Computed values

Calculations on cubic perovskite barium metaplumbate with GGA-PBEsol yield a unit cell volume of 79.28 Å³ and a number of formula units Z of 1. With LDA, we obtain for Cu2Te (P21/c) a cell volume of 199.0 Å³, a number of atoms in the cell of 12 and a volume per atom of 16.58 Å³.